DFT results

amorphous B73N27 (2.450 g/cc)
functional: r2SCAN+rVV10
remark: a learned potential made the glass; this method failed its lab check; its conductivities tend to be low
Allen–Feldman thermal conductivity κAF at T = 100 K: 0.460 W/m-K
Allen–Feldman thermal conductivity κAF at T = 150 K: 0.832 W/m-K
Allen–Feldman thermal conductivity κAF at T = 200 K: 1.19 W/m-K
Allen–Feldman thermal conductivity κAF at T = 250 K: 1.49 W/m-K
Allen–Feldman thermal conductivity κAF at T = 400 K: 2.07 W/m-K
Allen–Feldman thermal conductivity κAF at T = 500 K: 2.29 W/m-K

ordered Cs0.5Rb0.5Sn0.5Si0.5Te2 in P21/c, No. 14
functional: r2SCAN+rVV10
bulk modulus: 15 GPa